DFT (LDA) run on L12 Co₃Ti (Pm3̄m), -1.5% isotropic strain within the (110) plane finished: average DOS within approximately ±0.2 eV of the Fermi level = 1.328 states/eV per atom, mean carrier speed at the Fermi energy = 2.474 10⁵ m/s, maximum site-projected spin moment = 0.002 μ_B, strain energy Es = 7.927 meV/atom, average of the two in-plane principal stresses (tension taken as positive) = -8.126 GPa